Simulation summary

When silicon-site iron in a-Na$_{0.2222}$Si$_{0.2222}$O$_{0.5556}$ is calculated with HSE (remark: this method missed its lab check; a learned potential made the glass; HSE06 spreads holes too much in silica; often inside a band), the standard deviation of the vertical -1 → -2 trap level above the valence band edge, taken over sites is 0.42 eV.
When aluminum-site nickel in a-Al$_{0.25}$Hf$_{0.125}$O$_{0.625}$ is calculated with HSE (remark: this method missed its lab check; a learned potential made the glass), the standard deviation of the vertical +1 → 0 trap level above the valence band edge, taken over sites is 0.43 eV, the standard deviation of the vertical 0 → -1 trap level above the valence band edge, taken over sites is 0.26 eV, the standard deviation of the vertical -1 → 0 trap level above the valence band edge, taken over sites is 0.32 eV and the standard deviation of the vertical -2 → -1 trap level above the valence band edge, taken over sites is 0.47 eV.